{"compound": "orthorhombic ordered Ge₀.₅Si₀.₅O₂", "space_group": "Cmmm", "method": "hybrid DFT (HSE06)", "calculated smallest direct gap [eV]": 5.383}
{"compound": "monoclinic C₆H₅N₃OS", "space_group": "P2₁", "system": "at p = 6 GPa", "method": "ωB97X", "calculated smallest direct gap [eV]": 8.316}
{"compound": "SO3", "space_group": "P21/c", "method": "DD-RSH-CAM", "calculated smallest direct gap [eV]": 11.01}
{"compound": "RbGaPH", "space_group": "P63mc", "method": "M05-2X", "calculated smallest direct gap [eV]": 4.880}
{"compound": "monoclinic K₂PdO₃", "space_group": "C2/m", "method": "r2SCAN+D3(BJ)-ATM", "calculated smallest direct gap [eV]": 0.976}
{"compound": "half-Heusler ZrPtSn", "system": "-1.5% uniaxial strain parallel to [001]", "method": "DFT (PBEsol)", "calculated smallest direct gap [eV]": 1.562}
{"compound": "cubic AlAsO₄ (aluminum arsenate)", "space_group": "F4̄3m", "method": "hybrid DFT (HSE06)", "remark": "doubtful: two programs disagree under PBEsol", "calculated smallest direct gap [eV]": 6.100}
{"compound": "trigonal CsPbInCl₆", "space_group": "P312", "system": "-1.6% uniaxial strain parallel to [112̄0]", "method": "hybrid DFT (HSE06)", "calculated smallest direct gap [eV]": 4.806, "energy relative to the unstrained cell [meV/atom]": 0.311, "uniaxial stress, positive in tension [GPa]": -0.162}
{"compound": "monoclinic BiSbSeTe₂", "space_group": "P2/m", "system": "uniaxial [010] strain of +1.5%, laterally clamped", "method": "HSE12", "calculated smallest direct gap [eV]": 0.625}
{"compound": "spinel CdAl2O4", "space_group": "Fd-3m", "system": "+4.5% shear strain between [110] and [001]", "method": "hybrid DFT (HSE06)", "calculated smallest direct gap [eV]": 4.262}
{"compound": "Ga4AlInN6", "space_group": "Cmmm", "method": "evGW0@r2SCAN", "calculated smallest direct gap [eV]": 2.480}
{"compound": "triclinic C₅H₉NO₃S", "space_group": "P1", "system": "at p = 4.5 GPa", "method": "mBEEF", "calculated smallest direct gap [eV]": 4.541}
{"compound": "γ-indium monoselenide", "system": "-3% (0001) biaxial strain", "method": "HSE06+D3(BJ)", "calculated smallest direct gap [eV]": 1.751, "energy relative to the unstrained cell [meV/atom]": 15.20, "mean in-plane stress, positive in tension [GPa]": -3.019, "measured": "unstrained InSe (rhombohedral, R3m): smallest direct gap = 1.35 eV"}
{"compound": "monoclinic ScBiSb₂Se₂Te₄", "space_group": "Pm", "system": "+1% (010) biaxial strain", "method": "HSE06+D3(BJ)", "calculated smallest direct gap [eV]": 1.238}
{"compound": "hollandite titanium dioxide", "space_group": "I4/m", "method": "hybrid DFT (HSE06)", "calculated smallest direct gap [eV]": 4.247, "measured": "TiO2 (anatase, I41/amd): smallest direct gap = 3.5 eV"}
{"compound": "tetragonal LiIn₅S₄Se₄", "space_group": "P4̄2m", "method": "TASK", "calculated smallest direct gap [eV]": 2.373}